Calculated properties

crystal; symmetry; system; theory; remark; result
orthorhombic V2IrGa; No. 71; -; r²SCAN; -; "450 nm reflectance 55 %; 550 nm reflectance 55 %; 633 nm reflectance 56 %; 650 nm reflectance 57 %"
cubic Au(110) deposited on cubic CuI(110); -; -; r²SCAN+rVV10; -; "minimum interfacial distance 2.54 Å; interface dipole 0.0289 eV"
SrCa6Mg5; Cmmm; -; r²SCAN; -; "real part of the relative permittivity at 633 nm -8.2; imaginary part of the dielectric constant at a wavelength of 633 nm 6.5"
Co2PdPt3; P4/mmm; -; r²SCAN + SOC; -; "magnetocrystalline anisotropy coefficient 4.71 MJ/m³; magnetocrystalline energy 1.2 meV per magnetic atom; hardness parameter κ 3.15; upper limit of the energy product 119 kJ/m³; spin magnetization μ₀M 0.77 T"
tetragonal RbN3(001) on an orthorhombic Zn2SnO4(001) [spinel (100)] substrate; -; -; r²SCAN+rVV10 with HSE06 band edges; -; "E_v(film) - E_v(substrate) -0.32 eV; E_c(film) - E_c(substrate) 2.43 eV"
tetragonal Ti3Co2Cu; No. 123; -; GGA-PBEsol; -; minimum optical phonon frequency ω_min at the Γ point (imaginary modes negative) 81.86 1/cm
cubic GeTe; Fm-3m; electrons; r²SCAN + SOC; The undoped crystal's own electrons and holes change the coefficient by 10 μV/K or more up to 10¹⁹ per cm³ at 300 K, up to 10²⁰ at 600 K and up to 10²⁰ at 900 K, and the second set's often at heavier doping and lower temperature too. Those values, of which some even have their sign reversed, hang on the gap, and on giving electrons and holes the same relaxation time. r2SCAN can close a real gap. HSE06 gives these bands a gap of 0.29 eV; "S (900 K, doping 1e+18 cm⁻³) 38 μV/K; S (900 K, doping 1e+19 cm⁻³) 15 μV/K; S (900 K, doping 1e+20 cm⁻³) -157 μV/K; S (900 K, doping 1e+21 cm⁻³) -150 μV/K"
orthorhombic HoSI; No. 59; at 300 K; r²SCAN+rVV10; -; "κ_L,a 3.8 W m⁻¹ K⁻¹; lattice thermal conductivity along the b axis 3.1 W m⁻¹ K⁻¹; lattice thermal conductivity along the c axis 0.46 W m⁻¹ K⁻¹"
cubic MgHfIrAl; No. 216; on the lattice of MgHfIrGa; HSE; -; minimum optical phonon frequency ω_min at the Γ point (imaginary modes negative) 115.1 1/cm
monoclinic Pd7In5 (110) surface; No. 12; -; r²SCAN; -; specific surface energy 1.08 J/m^2
Y4SbAsTe2; P2/m; -; r²SCAN+rVV10; -; "real part of the relative permittivity at 633 nm 6.0; imaginary part of the dielectric constant at a wavelength of 633 nm 4.4"
orthorhombic Ca2Ni2Cu; No. 71; -; r²SCAN; -; "C44 26.6 GPa; C55 23.6 GPa; C66 51.1 GPa"
tetragonal NbFe2Ni5; No. 139; -; GGA-PBEsol; -; "DOS near E_F (about ±0.2 eV) 0.843 states/eV per atom; electron spin polarization in an energy window around E_F -66.56 %; modulus of rigidity (Hill average) 93.15 GPa; VRH Young's modulus 244.4 GPa; elastic stiffness coefficient c11 366.9 GPa; elastic stiffness coefficient c12 95.69 GPa"
rhombohedral MgIn4GeSe8; No. 160; -; r²SCAN+rVV10; -; product of resistivity and electron mean free path along the least favourable axis 285 ×10⁻¹⁶ Ω m²
orthorhombic Cu2ZnSiSe2S2; No. 42; n-type conduction; r²SCAN + SOC; -; "(PF/τ)_max (300 K, abs(S) ≥ 100 μV/K) 1.7 ×10¹⁰ W/(m K² s); (PF/τ)_max (600 K, abs(S) ≥ 100 μV/K) 7.5 ×10¹⁰ W/(m K² s)"
monoclinic Lu(IO3)3; No. 14; -; r²SCAN; -; "average Bader volume per Lu atom 11.8 Å3; average Bader volume per I atom 16.5 Å3; average Bader volume per O atom 15.1 Å3"
tetragonal Rb2PdSi5S12; No. 125; -; r²SCAN; -; E_form -0.90 eV atom⁻¹
tetragonal VCoNiZn; No. 99; -; r²SCAN; -; "saturation magnetic polarisation J_s 0.52 T; spin polarisation P(E_F) 54 %"
rhombohedral TlBe2(BO3)F2; No. 155; -; r²SCAN; -; E_form -2.78 eV atom⁻¹
monoclinic AgHgVO4; No. 5; holes in the valence band; r²SCAN + SOC; -; "(PF/τ)_max (300 K) 12 ×10¹⁰ W/(m K² s); (PF/τ)_max (600 K) 22 ×10¹⁰ W/(m K² s); (PF/τ)_max (900 K) 27 ×10¹⁰ W/(m K² s)"
rhombohedral Zr2Al4C5; No. 166; C self-interstitial (C(i)); r²SCAN; -; "relaxation volume Ω_rel of an interstitial carbon atom 4.2 Å3; change in the cell's net magnetic moment due to a single carbon interstitial 0.00 μ_B"
triclinic Ca2Fe22O33; No. 1; -; r²SCAN+U; -; "E_hull 18 meV/atom; density 4.82 g/cc"
orthorhombic Cu2CoO3; No. 59; -; r²SCAN+U; -; "rms displacement of O along the a axis at 298 K 0.073 Å; RMS atomic displacement (O, b axis, 298 K) 0.085 Å; √⟨u_c²⟩ of O at 298 K 0.098 Å"
monoclinic Sc4Ni2InSi4; No. 12; -; r²SCAN; -; "plasma frequency ω_p 2.01 eV; root mean square (RMS) electron velocity on the Fermi surface 2.81 ×10⁵ m/s; λ × ρ_0 37.2 ×10⁻¹⁶ Ω m²; plasma frequency along the direction where it is lowest 1.52 eV; plasma frequency along the direction where it is highest 2.53 eV; resistivity × MFP along the best axis 25.3 ×10⁻¹⁶ Ω m²"